According to DFT-PBEsol, O-site H (4-fold site) in orthorhombic Zr3GeO8 (Fmm2, #42) (1 in 16) has a total spin moment per cell of 1 μ_B and a max. atomic spin moment m_s of 0.222 μ_B.

At the DFT-PBEsol level, Sc2C (P-3m1) shows a lowest optical phonon frequency at Γ (imaginary shown as negative) of 210.9 cm-1.

According to DFT-HSE06, orthorhombic ZrBrCl2 (Amm2, #38) has a calculated bandgap energy of 0.96 eV.

At the r²SCAN with HSE06 band edges level, O-site C in tetragonal calcium selenate (I41/a, #88) (in equilibrium with the phases into which the crystal would decompose) shows an energy of defect formation with the Fermi level at the gap centre of 5.24 eV.

At the r²SCAN with HSE06 band edges level, O-site C in triclinic CaSi2O5 (site 2i at 0.07 0.2 0.39) (remark: further charges may be stable) shows a ZPL (h⁺ capture at q = -1) of 3.49 eV, an E_rel (h⁺ capture at q = -1) of 1.18 eV, a mean phonon energy of the q → q + 1 hole-capture transition with q = -1 of 80 meV, a lower bound on the electron–phonon coupling strength (Huang–Rhys S) for hole capture at defect charge -1 of 14.9, a classical barrier for nonradiative hole capture in charge state -1 of 1.13 eV and a PL peak position for radiative hole capture by the -1 charge state of 2.31 eV.

At the r²SCAN+rVV10 level, monoclinic Sr6AuP2N (P21/c, #14) shows a calculated spin-orbit-corrected direct band-gap energy of 0.29 eV.

According to r²SCAN+rVV10, C17H15NO4 (P1) has a pressure derivative of the band gap of -101 meV/GPa, a calculated bandgap volume deformation potential α_V of 1.26 eV, a calculated volume deformation potential of the minimum direct band gap of 1.05 eV and a bulk modulus of elasticity of 12.5 GPa.

According to DFT-r2SCAN, La6O8Se (R-3) has a V/N of 18.3 Å³/atom.

According to DFT-r2SCAN, tetragonal MnNi12Zn3 (P4/mmm, #123) has an average Bader volume per Mn atom of 10.0 Å3, an average Bader volume per Ni atom of 11.3 Å3 and an average Bader volume per Zn atom of 10.4 Å3.

According to DFT (LDA), trigonal Pb2MnI6 (P-31m, #162) (remark: doubtful: it includes the strain energy of another functional's geometry) has an E_f of -0.77 eV atom⁻¹.

At the DFT-r2SCAN level, orthorhombic SrCa5Au6 (Cmmm, #65) (remark: metallic, and in good metals electrons carry most of the heat) shows a B/G of 2.51, a longitudinal sound velocity of 3.11 km s⁻¹, a sound velocity v_T (shear mode) of 1.59 km s⁻¹, a v_m of 1.78 km s⁻¹, a Debye temperature θ_D of 183 K and a minimum lattice thermal conductivity of 0.42 W/(m·K).

According to HSE06+SOC, p-type conduction in trigonal BaGa2H2 (P-3m1, #164) has a Seebeck coefficient at 600 K and a carrier concentration of 1e+18 cm⁻³ of -26 μV/K, a Seebeck coefficient at 600 K and a carrier concentration of 1e+19 cm⁻³ of -23 μV/K, a Seebeck coefficient at 600 K and a carrier concentration of 1e+20 cm⁻³ of 16 μV/K and a Seebeck coefficient at 600 K and a carrier concentration of 1e+21 cm⁻³ of 33 μV/K.

At the DFT-r2SCAN level, orthorhombic Y6RuAg5 (Cmmm, #65) shows a real relative permittivity (n² − k²) at 633 nm of -2.7 and an imaginary relative permittivity (2nk) at 633 nm of 10.

According to r²SCAN+rVV10 with HSE06 band edges, Se-site N in rhombohedral Ga7Se10 (R32, #155) (site 18f at 0.06 0.86 0.13) has an unpaired-spin count for q = +1 of 0.00, an unpaired-spin count for q = 0 of 1 and an unpaired-spin count for q = -1 of 0.00.

According to DFT-r2SCAN, cubic MgIn7 (Fm-3m, #225) has a modulus of rigidity of 7.4 GPa, a Young's modulus of 20.9 GPa, a negative ratio of transverse to axial strain of 0.42, a crystallographic density D_x of 6.79 g cm⁻³, a bulk modulus of elasticity of 43.8 GPa and a universal anisotropy index A^U of 0.13.

At the DFT-PBEsol level, rhombohedral Ge2LaNbO6 (R3, #146) shows a calculated bandgap energy of 2.35 eV.

At the r²SCAN+rVV10 level, the Pd(111)/ScPO4(100) (zircon type) interface (remark: this method failed a lab check: a work of adhesion's change between two substrates) shows an ideal work of separation of 0.78 J m⁻², an effective work of adhesion min(W_sep, 2γ_metal) of 0.78 J m⁻² and a contact angle (CA) of 126 deg.

According to DFT-r2SCAN, LiCdPO4 (Pnma) has a ΔE_hull of 0.0 meV/atom, an atomization energy per atom of 4.74 eV atom⁻¹ and a crystallographic density D_x of 4.40 g cm⁻³.

At the DFT-r2SCAN level, orthorhombic K2Zn2Be2Si3O11 (Imma, #74) (at 600 K) shows a median mean free path (MFP) of heat-conducting phonons of 10 nm, a v_median of heat-carrying phonons of 3.3 km s⁻¹ and a κ-weighted median phonon relaxation time of 3.2 ps.

According to DFT-r2SCAN, trigonal Ba6PtAu (P-31c, #163) has a DOS at E_F with SOC of 0.70 per eV per atom.

According to DFT-r2SCAN, rhombohedral ZrCo4Ga3 (R-3m, #166) has a Ga 4p orbital occupancy per atom of 2.4 and a Ga 4p-band center vs. E_F (occupied states) of -4.06 eV.

According to PBEsol+DMFT, TaNi2Sn (Fm-3m) has a highest long-lived on-site d-electron moment in the paramagnetic (PM) phase of 0.022 μ_B, a largest instantaneous d-shell moment m_inst of 0.978 μ_B and a mass enhancement factor of 1.122.

At the DFT-r2SCAN level, orthorhombic MgZrNi2 (010) (Amm2, #38) (6.7 Å film) shows a surface energy γ of 1.72 J m⁻².

According to r²SCAN+rVV10, In(101) on YOF(0001) (rhombohedral oxyfluoride structure) (remark: this method failed a lab check: a work of adhesion's change between two substrates) has an ideal work of separation of 0.32 J m⁻², an effective work of adhesion min(W_sep, 2γ_metal) of 0.32 J m⁻² and a contact angle (CA) of 112 deg.

According to r²SCAN+rVV10, trigonal GaSiAsS (P3m1, #156) (at 300 K) has a 50% thermal conductivity accumulation frequency of 72 cm-1 and a 90% thermal conductivity accumulation frequency of 131 cm-1.

According to r²SCAN+U, orthorhombic NiTe2O5 (Pnma, #62) has an average Bader volume per Ni atom of 9.0 Å3, an average Bader volume per Te atom of 18.1 Å3 and an average Bader volume per O atom of 14.0 Å3.

According to DFT-r2SCAN, orthorhombic IrPtZn6 (Pmm2, #25) has a R(450 nm) of 50 %, a R(550 nm) of 56 %, a R(633 nm) of 63 % and a R(650 nm) of 64 %.

According to DFT-HSE06, N-site S in monoclinic barium diazide (P21/m, #11) (site 2e at 0.78 0.25 0.58) has a (+1/0) charge transition level above the VBM of 2.14 eV, a donor ionization energy (+1/0) of 2.95 eV, an acceptor ionization energy (0/-1) of 2.93 eV and a (0/-1) charge transition level below the CBM of 2.16 eV.

At the DFT-r2SCAN level, trigonal NaLiNpF6 (P-31c, #163) shows a calculated minimum direct band gap of 2.01 eV.

According to DFT-r2SCAN, orthorhombic BaSr3Si2 (Pmc21, #26) has a Ba RMS displacement per axis at 298 K of 0.132 Å, a Sr RMS displacement per axis at 298 K of 0.130 Å and a Si RMS displacement per axis at 298 K of 0.121 Å.

According to DFT-r2SCAN, orthorhombic Ca2ZnAs2 (Cmc21, #36) has a shortest Zn–As distance of 2.50 Å and a shortest Ca–As distance of 2.89 Å.

At the DFT-r2SCAN level, orthorhombic ScMgZnSn (Pmmm, #47) shows an electronic density of states at the Fermi level N(E_F) of 0.31 per eV per atom.